At the r2SCAN level, chalcopyrite-type ZnGeP2 shows a unit cell volume of 318.2 Å³ and a number of formula units Z of 4.

According to SevenNet-l3i5 (machine-learned potential), BAlAsBi (P3m1) has a unit cell volume (4 atoms) of 90.84 Å³.

According to PBEsol, Na2CdGeS4 (I-42m) has a unit cell volume of 331.9 Å³ and a number of formula units Z of 2.

At the MACE-MPA-0 (machine-learned potential) level, VSi (Cmmm) shows a unit cell volume (4 atoms) of 51.99 Å³.